First-principles data

Calculations on PuO2Cl2 in Pnma with r²SCAN yield a volume of 21.6 A^3/atom.
With PET-OMat-S+D3(BJ) (machine-learned potential), we obtain for monoclinic La4Pt4IBr3 in Cm a volume of 29.8 A^3/atom.
Calculations on monoclinic Mo2S2SeTe in Cm with r2SCAN+D3(BJ) (remark: without LO-TO splitting) yield a highest phonon wavenumber at q = 0 (without LO–TO splitting) of 432 cm-1.
With r²SCAN, we obtain for tetragonal Ta2Co2In in P4/mbm an average Bader charge of Ta of 1.08 e, an average Bader charge of Co of -1.03 e and an average Bader charge of In of -0.11 e.
With r2SCAN+rVV10, we obtain for amorphous Hf56La44 oxide (remark: a learned potential made the glass) an electronic dielectric constant ε_el of 4.28 and a static dielectric constant ε_0 of 23.7.
With MACE-MPA-0 (machine-learned potential), we obtain for tetragonal EuCo4As3 in P4/mmm a lowest ω_opt(Γ) (< 0 if imaginary) of 69.61 cm-1.
With GGA-PBEsol, we obtain for monoclinic KAuI2 in C2/m (at the lattice parameters of TlAuI2) a lowest ω_opt(Γ) (< 0 if imaginary) of 36.03 cm-1, a direction-averaged optical dielectric constant of 4.085 and a polarization-averaged long-wavelength refractive index of 2.021.
Calculations on monoclinic Ca3Ni2Si4O14 in C2/c with r2SCAN+U yield an effective electron mass in the c direction of 6.1 m₀ and an effective mass of electrons along the crystallographic b axis of 27 m₀.
With r²SCAN, we obtain for Ni2SnP in Pnma a per-atom electron population of the occupied P(3p) states of 3.7 and a band center ε_3p − E_F of occupied P states of -4.85 eV.
With r2SCAN+rVV10, we obtain for orthorhombic Lu2SnO4 in Immm a ρ_calc of 8.46 g/cm3, a ΔE vs. competing phases of 207 meV per atom and a cohesive energy E_c of 6.45 eV atom⁻¹.
Calculations on NiSb2 in Pnnm with r²SCAN yield an intermediate-to-maximum principal plasma frequency ratio of 0.92, a solar absorptance α_s (flat surface) of 39 %, a visible light transmission (VLT) at 10 nm film thickness of 12 %, a −ε′/ε″ (633 nm) of 0.00, a reflectivity R(λ = 633 nm) of 62 % and a difference in reflectivity between polarization directions at a wavelength of 633 nm of 4 points.
Calculations on cubic Ba4Zr3PbO12 in Im-3m (uniaxially strained by +1.6% along [111], zero transverse strain) with GGA-PBEsol yield a lowest ω_opt(Γ) (< 0 if imaginary) of -33.06 cm-1.